1. Hf₂TaC₃ (space group P3̄m1): DFT-PBEsol volume of the conventional unit cell 70.49 Å³, number of atoms in the cell 6, volume per atom 11.75 Å³
2. CsLi₃F₄ (space group Pm3̄m): optB88-vdW unit cell volume 139.5 Å³, number of atoms in the cell 8
3. BiWO₄ (space group Cmcm): r2SCAN+rVV10 unit cell volume (Z = 4) 323.3 Å³
4. HgAu₂(CN)₄ (space group C222): r2SCAN+rVV10 unit cell volume 379.9 Å³, number of atoms in the cell 22
5. Al₂GaP₃ (space group Imm2): GFN1-xTB (tight binding) conventional cell volume 261.1 Å³, number of atoms in the cell 12
6. Hg₂BiCl (space group R3m): DFT-PBE unit-cell volume (hexagonal axes, 12 atoms) 460.3 Å³
7. Sc₄Ga₃Al (space group Pmm2): DFT-r2SCAN cell volume V 161.8 Å³, number of atoms in the cell 8, volume per atom 20.23 Å³
8. Cd₂ZnSe₂Te (space group I4̄m2): SevenNet-0 (machine-learned potential) unit cell volume (Z = 2) 355.0 Å³
9. CaBiGaTiO₆ (space group Pc): r2SCANh volume of the unit cell (20 atoms) 226.2 Å³
10. InAlS3 (space group R32): DFT-PBE unit cell volume (hexagonal axes, 30 atoms) 603.8 Å³, volume per atom 20.13 Å³
11. YGaAlN₃ (space group Cc): DFT-PBEsol unit cell volume (24 atoms) 305.3 Å³
12. Zn2SnSiO6 (space group R3): rigid-ion Morse (force field) unit cell volume (hexagonal axes) 295.9 Å³, number of atoms in the cell 30, volume per atom 9.863 Å³
13. Mo₂CrMn₃ (space group R3̄m): BLYP cell volume V (hexagonal axes) 233.6 Å³, number of formula units Z 3
14. InAl₃PAs₃ (space group Pmm2): PBEsol+D3(BJ) cell volume 182.4 Å³, number of atoms in the cell 8
15. Ag2BC2 (space group I4/mmm): vdW-DF-C09 unit cell volume 123.3 Å³, number of atoms in the cell 10
16. YVIr₂Al (space group I4̄m2): HSEsol unit cell volume (10 atoms) 173.0 Å³